Simulation summary

compound  symmetry  method  result
AmGeO  R-3m  r2SCAN  magnitude of the Am spin magnetic moment with spin-orbit coupling 5.35 μB
Ba2CuMgSb2F14  P-1  r²SCAN+U  magnitude of the Cu spin magnetic moment with spin-orbit coupling 0.79 μB; net spin magnetisation including spin-orbit coupling 1.00 μB per formula unit
cubic Rb2LiCmBr6  Fm-3m, no. 225  r²SCAN+rVV10  absolute local spin moment on curium including SOC 6.55 μB; net spin magnetisation including spin-orbit coupling 6.84 μB per formula unit
Rb2SrNpO4  P2/m  r²SCAN+U  magnitude of the Np spin magnetic moment with spin-orbit coupling 2.45 μB; net spin magnetisation including spin-orbit coupling 2.87 μB per formula unit
tetragonal MnCuTlTe2  I-4m2, no. 119  r²SCAN+rVV10  magnitude of the Mn spin magnetic moment with spin-orbit coupling 4.11 μB
orthorhombic FeMo3Ta4  Pmmm, no. 47  r2SCAN  magnitude of the Fe spin magnetic moment with spin-orbit coupling 1.62 μB
trigonal PuScPbO6  P-31c, no. 163  r2SCAN  magnitude of the Pu spin magnetic moment with spin-orbit coupling 1.07 μB
orthorhombic PaAuKTe3  Cmcm, no. 63  r²SCAN+rVV10  magnitude of the Pa spin magnetic moment with spin-orbit coupling 0.98 μB
hexagonal KNpO5C  P63/mmc, no. 194  r²SCAN+U  magnitude of the Np spin magnetic moment with spin-orbit coupling 1.49 μB
tetragonal Pt4Mn  I4/m, no. 87  r2SCAN  magnitude of the Mn spin magnetic moment with spin-orbit coupling 4.05 μB
Rb3TlCe3Se8  R-3m  r²SCAN+rVV10  magnitude of the Ce spin magnetic moment with spin-orbit coupling 0.63 μB; net spin magnetisation including spin-orbit coupling 1.79 μB per formula unit
In3NpBr7  Cm  r²SCAN+U  magnitude of the Np spin magnetic moment with spin-orbit coupling 2.91 μB